Calculated properties

At the PBEsol level, ZrMoN2 (space group P-6m2) shows a Debye temperature derived from elastic moduli of 612.2 K.
According to r2SCAN, ZrMoSi2 (space group R-3m) has a Debye temperature derived from elastic moduli of 391.1 K.